Simulation summary

According to HSE, CuAl2SbSe2 (I-4m2, #119) has an electron effective mass m* of 0.17 m_0. According to TM, strontium aluminum oxide (Sr3Al2O6) (I4/mmm, #139) has an electron effective mass m* of 0.57 m_0. According to r²SCAN, MgSiO3 post-perovskite (Cmcm, #63) (under uniaxial strain of +2.4% in the [100] direction, other dimensions fixed) has an electron effective mass m* of 0.38 m_0. At the MGGAC level, a 2D sheet of Mo2S2SeTe (under an in-plane biaxial strain of +2.4%) shows an electron effective mass m* of 0.47 m_0. At the TASK level, ScAl2CNO (R-3m) shows an electron effective mass m* of 0.70 m_0. According to r2SCAN+rVV10, C2H6TeI2 (C2/c) has an electron effective mass m* of 0.32 m_0. At the revTPSS level, a 2D sheet of molybdenum telluride (MoTe2) (P-6m2, #187) (2-layer-thick film) shows an electron effective mass m* of 0.52 m_0. According to r²SCAN, NaSr2TlCl6 (R3) has an electron effective mass m* of 1.05 m_0. At the r2SCAN+rVV10 level, Fr2TaSCl5 (I4mm, #107) shows an electron effective mass m* of 2.30 m_0. According to r²SCAN, francium lithium sulfide (FrLi3S2) (C2/m, #12) has an electron effective mass m* of 0.35 m_0. At the r2SCAN+rVV10 level, Tl2TaCl4F2 (C2/m, #12) shows an electron effective mass m* of 12.00 m_0. At the HSE12s level, SrSiNb2O8 (C2/m, #12) shows an electron effective mass m* of 1.58 m_0.